Calculated properties

r2SCAN+rVV10 predicts that ordered MgSe0.75S0.25 (space group R3m) has a computed direct band gap of 3.32 eV.
r2SCAN with spin–orbit coupling gives alpha-AuSe (remark: The undoped crystal's own electrons and holes change the coefficient by 10 μV/K or more up to 10²¹ per cm³ at 300 K, up to 10²¹ at 600 K and up to 10²¹ at 900 K, and the second set's often at heavier doping and lower temperature too. Those values, of which some even have their sign reversed, hang on the overlap, and on giving electrons and holes the same relaxation time. r2SCAN can close a real gap. HSE06 gives these bands no gap) an intrinsic conductivity per relaxation time σ/τ at 300 K along the least conductive axis of 0.64 ×10¹⁸ per Ω m s, an intrinsic conductivity per relaxation time σ/τ at 600 K along the least conductive axis of 0.70 ×10¹⁸ per Ω m s and an intrinsic conductivity per relaxation time σ/τ at 900 K along the least conductive axis of 0.81 ×10¹⁸ per Ω m s.
r²SCAN gives Sc4Ag2MgCu (space group C2/m) (2 + 2 superlattice) an average volume per atom of 19.9 Å³/atom.
r2SCAN and r2SCAN+rVV10 gives Mg3HgTe4 (space group P-43m) an ε∞ of 6.30, a lattice contribution to the permittivity ε_latt of 3.69, a refractive index n of 2.51, a birefringence of 0.000, a R (below Eg) of 0.185 and an electronic contribution to the polarizability of 41.1 Å³ per formula unit.
r²SCAN gives Sr6MgAl2 (space group Immm) a bulk modulus B of 19 GPa.
TPSS gives TiMoNiAl5 (space group Pmm2) (remark: doubtful: it includes the strain energy of another functional's geometry) a heat of formation of -0.35 eV/atom.
r2SCAN+rVV10 gives Mg2WSe4 (space group Pmc21) a computed energy band gap of 1.43 eV.
r²SCAN gives an isolated Sr solute atom in BaAu2 (space group P6/mmm) (remark: it replaces Ba; with a chemical potential of -2.14 eV for the replaced atom) a solution energy relative to the elemental solute of -1.97 eV.
PET-MAD-S 1.6+D3(BJ) (machine-learned potential) predicts that AuInTe2 (space group I-42m) has a Hill-averaged shear modulus GH of 10.28 GPa, a polycrystalline Young's modulus (Hill) of 26.78 GPa, an elastic modulus C11 of 36.58 GPa, an elastic modulus C12 of 28.80 GPa, an elastic modulus C13 of 11.63 GPa and an elastic modulus C33 of 31.53 GPa.
PBEsol predicts that Re8CrFeSi6 (space group I-42m) has a density of states within about 0.4 eV of the Fermi energy of 0.723 states/eV per atom, a spin polarisation in the vicinity of the Fermi level of 2.18 %, a largest local spin magnetic moment μ_spin of 1.522 μ_B and an enthalpy of mixing ΔH_mix from the I4/mcm end members Re4CrSi3 and Re4FeSi3 of 6.151 meV/atom.
r²SCAN predicts that Ag3CuS2 (space group I41/amd) (remark: has imaginary modes; without LO-TO splitting) has a highest phonon wavenumber at q = 0 (without LO–TO splitting) of 376 1/cm.
v2-sregTM gives F substituting for O in YCu3O4 (space group Pm-3n) (1 in 16) a density of states within about 0.4 eV of the Fermi energy of 0.393 states/eV per atom.
r²SCAN predicts that the (0001) surface of ScAl3C3 (space group P63/mmc) (terminated by half a plane of Sc, with C beneath) has a specific surface energy of 2.58 J/m^2.
r²SCAN predicts that the 121Sb nuclear gamma resonance (NGR) spectrum of Ti12Al3Sb (space group Pmmm) has a Sb isomer shift δ (vs. InSb) of 2.77 mm/s, an electric quadrupole interaction parameter eQV_zz for antimony of -0.86 mm/s, a principal EFG component Vzz at the Sb site of 1.96 ×10²¹ V/m² and a quadrupole asymmetry parameter for antimony of 0.04.
r2SCAN+rVV10 gives Ca5Se4S (space group Immm) a principal EFG component Vzz at the S site of -0.67 ×10²¹ V/m², a quadrupole asymmetry parameter for sulfur of 0.24, a S quadrupolar coupling magnitude of 1.12 MHz and a highest ν_NQR(S) of 0.567 MHz.
r2SCAN+rVV10 predicts that ordered Ba0.5Sr0.5As2 (space group Pm) (for T = 600 K) has a median free path ℓ of the phonons that carry heat of 7.5 nm, a median group velocity of heat-carrying phonons of 1.9 km/s and a median relaxation time of heat-carrying phonons of 3.9 ps.
HSE06 with spin–orbit coupling predicts that electrons in the conduction band of SrHI (space group P4/nmm) has a thermoelectric power (TEP) at 600 K with doping of 1e+18 per cubic centimetre of -556 uV/K, a thermoelectric power (TEP) at 600 K with doping of 1e+19 per cubic centimetre of -360 uV/K, a thermoelectric power (TEP) at 600 K with doping of 1e+20 per cubic centimetre of -183 uV/K and a thermoelectric power (TEP) at 600 K with doping of 1e+21 per cubic centimetre of -68 uV/K.
MACE-MPA-0 (machine-learned potential) predicts that Y2TiPd6 (space group P6/mmm) (remark: without LO-TO splitting) has a highest phonon wavenumber at q = 0 (without LO–TO splitting) of 233 1/cm.
HSE06 with spin–orbit coupling predicts that ZnAl2B28 (space group P1) has a Seebeck coefficient along the maximum-conductivity direction at zero doping and T = 600 K of -90 uV/K, a Seebeck coefficient along the maximum-conductivity direction at zero doping and T = 900 K of -82 uV/K, an undoped Seebeck coefficient along the second-best conducting direction at 600 K of -254 uV/K, an undoped Seebeck coefficient along the second-best conducting direction at 900 K of -223 uV/K, a 600 K undoped thermopower along the axis of third-highest σ of 63 uV/K and a 900 K undoped thermopower along the axis of third-highest σ of 78 uV/K.
r2SCAN+rVV10 predicts that amorphous Al48Si36P16 oxide (remark: a learned potential made the glass) has an optical relative permittivity ε_opt of 2.35 and a static permittivity εs of 5.15.
r²SCAN predicts that InAlWO6 (space group P-31c) has a principal EFG component Vzz at the In site of -0.76 ×10²¹ V/m², a quadrupole asymmetry parameter for indium of 0.00, an In quadrupolar coupling magnitude of 14.2 MHz, a highest ν_NQR(In) of 2.37 MHz, a principal EFG component Vzz at the Al site of -0.027 ×10²¹ V/m² and a quadrupole asymmetry parameter for aluminum of 0.00.
r²SCAN gives La2Pd5Cu2Ag (space group P4/mbm) a maximum ρλ over the transport axes of 36.2 ×10⁻¹⁶ Ω m².
r2SCAN+rVV10 with HSE06 band edges predicts that cubic InAs(110) with a cubic Rb2Te(110) overlayer has a ΔEv (Rb2Te relative to InAs) of -0.93 eV and a ΔEc (Rb2Te relative to InAs) of 1.30 eV.
r²SCAN gives Mg2TiFeRh4 (space group P4/mmm) an elastic stiffness C11 of 293 GPa, an elastic stiffness C12 of 114 GPa, an elastic stiffness C13 of 119 GPa, an elastic stiffness C33 of 285 GPa, an elastic stiffness C44 of 91.0 GPa and an elastic stiffness C66 of 83.0 GPa.
r²SCAN gives Fe2Rh (space group P4/mmm) a bare plasma frequency ωpl of 4.87 eV, a Fermi velocity vF (rms) of 6.38 ×10⁵ m/s, a ρλ of 17.8 ×10⁻¹⁶ Ω m², a plasma frequency along the direction where it is lowest of 4.82 eV, a max. plasma freq. of 4.90 eV and a product of bulk resistivity and mean free path (ρ0λ) along the optimal axis of 17.0 ×10⁻¹⁶ Ω m².
r2SCAN+rVV10 gives CaSnN2 (space group I41/amd) a density of 5.87 g/cc, a formation energy ΔEcp relative to the most competing phases of 102 meV/atom and a cohesive energy of 4.42 eV/atom.
r²SCAN predicts that Ca5Sn2 (space group Cccm) has a bare plasma frequency ωpl of 0.52 eV, a Fermi velocity vF (rms) of 1.58 ×10⁵ m/s, a ρλ of 332 ×10⁻¹⁶ Ω m², a plasma frequency along the direction where it is lowest of 0.49 eV, a max. plasma freq. of 0.56 eV and a product of bulk resistivity and mean free path (ρ0λ) along the optimal axis of 284 ×10⁻¹⁶ Ω m².
r2SCAN+rVV10 predicts that GeSbS (space group Pnna) has a largest phonon frequency in the Brillouin zone of 399 1/cm, a ⟨ωph⟩ of 180 1/cm, a Debye temperature from the mean phonon frequency of 345 K, a widest gap in the phonon density of states of 95 1/cm, a zero-point vibrational energy of 33.5 meV/atom and a cV(298 K) of 0.304 kJ/(kg K).
G0W0 with spin-orbit coupling gives ordered Ga0.5Al0.5N (space group P3m1) a computed energy band gap of 4.69 eV.
r2SCAN+U+rVV10 predicts that CsBaCrCl6 (space group P312) has an average Bader charge of Cs of 0.89 e, an average Bader charge of Ba of 1.62 e, an average Bader charge of Cr of 1.68 e and an average Bader charge of Cl of -0.70 e.
rVV10 predicts that CdSbO2F (space group P21/m) (biaxially strained by +1% in the (100) plane, cell otherwise fixed) has a computed energy band gap of 2.08 eV.
r²SCAN gives Ba2MgSi2O7 (space group P-421m) an ε∞ of 2.82, a lattice contribution to the permittivity ε_latt of 5.01, a refractive index n of 1.68, a birefringence of 0.030, a R (below Eg) of 0.064 and an electronic contribution to the polarizability of 16.5 Å³ per formula unit.